In2Sc2Rb2O7 (space group No. 162)
functional: r²SCAN
field gradient Vzz (Rb): -7.60 ×10²¹ V/m²
field gradient's asymmetry (Rb): 0.00
quadrupole coupling size (Rb): 24.5 MHz
highest NQR line (Rb): 12.3 MHz
field gradient Vzz (Sc): 1.06 ×10²¹ V/m²
field gradient's asymmetry (Sc): 0.00

Cr3NbC3 (space group No. 160)
functional: r²SCAN
magnetic moment: 0.39 μB/atom

NbHfC2 (space group No. 166)
functional: r²SCAN
states at the Fermi level: 0.31 per eV per atom

C14H9ClN2O2 (space group No. 4)
functional: r2SCAN+rVV10
bulk over shear modulus: 2.74
longitudinal sound speed: 3.31 km/s
transverse sound speed: 1.64 km/s
mean sound speed: 1.84 km/s
Debye temperature: 252 K
minimum lattice thermal conductivity: 0.78 W/(m K)

WBa3O6 (space group No. 148)
functional: r²SCAN
volume: 18.5 Å³/atom

Cu2SiS3 (space group No. 36), evaluated at temperature T = 300 K
functional: r²SCAN
lattice thermal conductivity (a): 5.9 W/(m K)
lattice thermal conductivity (b): 5.8 W/(m K)
lattice thermal conductivity (c): 6.3 W/(m K)
measured: thermal conductivity 2.3 W/(m K) (high-temperature form, 300 K), thermal conductivity 2.3 W/(m K) (high-temperature allotrope, polycrystal, 298 K)

Mg3ZnIn2 (space group P4/mmm)
functional: r²SCAN
mean Bader charge (Mg): 1.45 e
mean Bader charge (Zn): -1.80 e
mean Bader charge (In): -1.28 e

PdSn3 (space group Cmce), Pd and Sn on each other's sites, charge: 0
functional: r²SCAN
energy to exchange two nearby atoms: 1.64 eV

La2AgAlSe5 (space group Cmc21)
functional: r2SCAN+rVV10 shifted to the HSE06 gap
refractive index at 589 nm (along a): 3.14
refractive index at 589 nm (along b): 3.12
refractive index at 589 nm (along c): 3.21

Si→Se substitution at the PtSi(110)/Si(111) junction interface, 1.3·10¹⁴ at./cm²
functional: HSE06
remark: an idealized interface; the same calculation in r2SCAN failed its lab check
electron barrier: 0.50 eV
hole barrier: 0.65 eV

wurtzite AlN (space group P63mc)
functional: r2SCAN, at 0 K, by one route
spontaneous polarisation: 134.6 μC/cm²
measured: spontaneous polarisation 5.5 μC/cm² (wurtzite, along c, magnitude, from stacking fault potential, uncertainty 0.032, electron holography)

GaScTl2I6 (space group No. 146)
functional: r2SCAN+rVV10
field gradient Vzz (Sc): 0.159 ×10²¹ V/m²
field gradient's asymmetry (Sc): 0.00
quadrupole coupling size (Sc): 0.844 MHz
highest NQR line (Sc): 0.181 MHz
field gradient Vzz (Ga): 0.60 ×10²¹ V/m²
field gradient's asymmetry (Ga): 0.00

AcB2O4Br (space group No. 2)
functional: HSE06
theoretical least direct gap: 5.90 eV
theoretical band gap with spin-orbit coupling: 5.85 eV
theoretical least direct gap with spin-orbit coupling: 5.85 eV

ZnAg2Ca (space group No. 62)
functional: r²SCAN
field gradient Vzz (Zn): 4.10 ×10²¹ V/m²
field gradient's asymmetry (Zn): 0.14
quadrupole coupling size (Zn): 12.1 MHz
highest NQR line (Zn): 3.62 MHz

PuY3Rb4Te8 (space group No. 166)
functional: r2SCAN+rVV10 shifted to the HSE06 gap
theoretical onset above band gap: 0.47 eV
onset of direct absorption at 10 per μm: 3.27 eV
direct absorption at 589 nm: 0.17 per μm
efficiency of an ideal solar cell 0.5 μm thick by direct absorption: 11.8 %

PrPdGa3 (space group I-4m2)
functional: r²SCAN
formation energy: -0.75 eV/atom

Ni2In3/InP (001) metal-semiconductor junction
functional: r²SCAN
interface energy: 0.82 J/m²

InBiCl6 (space group P312)
functional: vdW-DF-cx
hole mass (harmonic mean over directions): 2.634 m_e
shear modulus (Hill average): 4.82 GPa
Young's modulus (Hill average): 12.56 GPa
elastic constant C11: 27.12 GPa
elastic constant C12: 14.62 GPa

PdNiCo4Y6 (space group No. 139), uniaxial ε_[100] = +2.4%, ε⊥ = 0
functional: HSE06
magnetic moment: 0.22 μB/atom

Ni9ZnO10 (space group No. 2)
functional: r2SCAN+U shifted to the HSE06 gap
onset of direct absorption at 1 per μm: 4.80 eV
theoretical onset above band gap: 0.70 eV
onset of direct absorption at 10 per μm: 4.99 eV
direct absorption at 589 nm: 0.00 per μm
efficiency of an ideal solar cell 0.5 μm thick by direct absorption: 0.0 %

SnTh2O2 (space group No. 139)
functional: r²SCAN
remark: the crystal is unstable
energy given off on taking up solid Al: 0.40 eV per Al atom

Ca2AcPI4 (space group P21/m)
functional: r²SCAN
volume: 39.8 Å³/atom

ZnCu3Sr (space group No. 74)
functional: r²SCAN
reflectance (450 nm): 57 %
reflectance (550 nm): 68 %
reflectance (633 nm): 66 %
reflectance (650 nm): 66 %

glassy Se35.2As34Te19.8Si11
functional: r2SCAN+D3
remark: a learned potential made the glass
formation energy: -0.073 eV/atom